Computed values

According to GGA-PBEsol, LaMnRuP2 [I-4m2] has a unit cell volume (10 atoms) of 161.6 Å³.
According to r²SCAN+rVV10, Sn₆Te₇S₂ [P1] has a unit cell volume (15 atoms) of 451.3 Å³ and a volume per atom of 30.09 Å³.
At the PET-OMat-S (machine-learned potential) level, MgCe [Pm3̄m] shows a unit-cell volume of 55.97 Å³ and a number of formula units Z of 1.
According to PET-OMAD-S (machine-learned potential), SbNO [I2₁2₁2₁] has a volume of the unit cell (Z = 4) of 240.9 Å³.
At the PET-OMAD-S (machine-learned potential) level, ZnHg₃S₂TeSe [Imm2] shows a volume of the conventional unit cell of 854.6 Å³, a number of formula units Z of 4 and a volume per atom of 26.71 Å³.
According to r2SCAN meta-GGA, RbNaPtAs₂ [Cmcm] has a volume of the unit cell (Z = 4) of 635.0 Å³ and a volume per atom of 31.75 Å³.
At the PET-OMat-S (machine-learned potential) level, V₄NiPd [P2/m] shows a conventional cell volume (6 atoms) of 78.95 Å³.
At the GGA-PBEsol level, α-CsSnI₃ shows a cell volume of 233.5 Å³ and a number of atoms in the cell of 5.